DFT results

According to DFT-r2SCAN, the (110) surface plane of zinc titanium nitride in I-42d (terminated by ZnTiN2 over ZnTiN2) has a displacement of surface nitrogen atoms away from the middle of the slab of -0.04 Å, a displacement of surface zinc atoms away from the middle of the slab of -0.30 Å and a displacement of surface titanium atoms away from the middle of the slab of 0.02 Å.
According to r2SCAN+rVV10, the (512) surface plane of Ba6Te2Se3S in C2/m (terminated by Ba2TeSe (out of Ba6Te2Se3S) over Ba4TeSe2S (out of Ba6Te2Se3S) and Ba6Te2Se3S) has a displacement of surface barium atoms away from the middle of the slab of -0.22 Å, a displacement of surface tellurium atoms away from the middle of the slab of 0.04 Å and a displacement of surface selenium atoms away from the middle of the slab of -0.22 Å.
At the DFT-r2SCAN level, the (100) surface plane of Cd2Ge2AsP3 in C2 (terminated by half a plane of P over CdGe) shows a displacement of surface phosphorus atoms away from the middle of the slab of 0.11 Å.
According to r2SCAN+rVV10, the (110) surface of La2InBi5 in Cmmm (ending in half a plane of InBi over Bi) has a displacement of surface indium atoms away from the middle of the slab of -0.40 Å and a displacement of surface bismuth atoms away from the middle of the slab of -0.13 Å.
According to DFT-r2SCAN, the (10-12) surface plane of CsTa3O6(SeO3)2 in P-3m1 (terminated by O over O and Se) has a displacement of surface oxygen atoms away from the middle of the slab of 0.33 Å.
At the DFT-r2SCAN level, the (110) surface plane of Co2HfGa in Fm-3m (terminated by Co2HfGa over Co2HfGa) shows a displacement of surface cobalt atoms away from the middle of the slab of -0.05 Å, a displacement of surface hafnium atoms away from the middle of the slab of 0.02 Å and a displacement of surface gallium atoms away from the middle of the slab of 0.00 Å.
At the DFT-r2SCAN level, the (100) surface plane of half-Heusler TbNiSb (terminated by half a plane of Ni over TbSb) shows a displacement of surface nickel atoms away from the middle of the slab of -0.49 Å.
At the DFT-r2SCAN level, the (10-10) surface plane of WCoP2 in P6_3/mmc (terminated by P over WCo) shows a displacement of surface phosphorus atoms away from the middle of the slab of 0.03 Å.
According to r2SCAN+rVV10, the (101) surface plane of cotunnite-type lead(II) bromide in Pnma (terminated by Br over Pb) has a displacement of surface bromine atoms away from the middle of the slab of 0.04 Å.
According to DFT-r2SCAN, the (101) surface plane of LaCu in Pnma (terminated by La over La and Cu) has a displacement of surface lanthanum atoms away from the middle of the slab of -0.27 Å.
According to DFT-r2SCAN, the (001) surface plane of zinc orthotitanate in P4_322 (terminated by half a plane of Zn over O) has a displacement of surface zinc atoms away from the middle of the slab of -0.69 Å.
According to DFT-r2SCAN, the (011) surface of LaVO4 in P21/c (ending in O over O and LaV) has a displacement of surface oxygen atoms away from the middle of the slab of -0.06 Å.
According to DFT-r2SCAN, the (110) surface of Dy2Sn2O7 in Fd-3m (ending in half a plane of O over half a plane of DySn, half a plane of O and DySnO3) has a displacement of surface oxygen atoms away from the middle of the slab of -0.13 Å.
At the DFT-r2SCAN level, the (0001) surface of ScFe6Ge4 in R-3m (ending in Ge over 3 Fe) shows a displacement of surface germanium atoms away from the middle of the slab of 0.18 Å.
According to DFT-r2SCAN, the (011) surface plane of PuCoAl in Amm2 (terminated by Pu over Co, Al and PuCoAl) has a displacement of surface plutonium atoms away from the middle of the slab of -0.21 Å.
According to DFT-r2SCAN, the (101) surface plane of U2O2Te in I4/mmm (terminated by half a plane of Te over O) has a displacement of surface tellurium atoms away from the middle of the slab of -0.22 Å.